According to r2SCAN+rVV10, C16H14O10 in P-1, no. 2 has a cell volume V (Z = 1) of 353.2 Å³ and a volume per atom of 8.830 Å³.

At the DFT-r2SCAN level, LaFe5P3 in Cmcm, no. 63 shows a unit cell volume (36 atoms) of 518.8 Å³.

At the DFT-PBEsol level, KCu2TaSe4 in Ama2 shows a volume of the conventional unit cell (Z = 4) of 795.2 Å³.

According to DFT-PBEsol, Zn5S3Se2 in Cm, no. 8 has a cell volume V of 408.2 Å³, a number of formula units Z of 2 and a volume per atom of 20.41 Å³.

At the DFT-PBE level, In4GaSbAs4 in I-4m2, no. 119 shows a conventional cell volume of 600.2 Å³, a number of formula units Z of 2 and a volume per atom of 30.01 Å³.

According to DFT-r2SCAN, SiO2 in I-43m has a conventional cell volume (36 atoms) of 674.3 Å³.

According to DFT-PBE, K7AsTe2 in P63/mmc has a conventional cell volume of 870.4 Å³ and a number of formula units Z of 2.

At the DFT-PBEsol level, elemental tin in P63/mmc, no. 194 shows a cell volume V of 278.8 Å³ and a number of atoms in the cell of 8.